Computed values

With r2SCAN, we obtain for AgPtSbO6 (P-31c) a phonon free energy Fph(50 K) of 67 meV per atom, a phonon free energy Fph(100 K) of 65 meV per atom, a phonon free energy Fph(200 K) of 55 meV per atom, a phonon free energy Fph(298 K) of 38 meV per atom, a phonon free energy Fph(600 K) of -50 meV per atom and a phonon free energy Fph(1000 K) of -221 meV per atom.
Calculations on MoB2(10-14) on top of KPrTe2(0001) with r2SCAN+rVV10 (remark: this method failed a lab check: work of separation) yield a work of interfacial separation of 0.48 J m-2.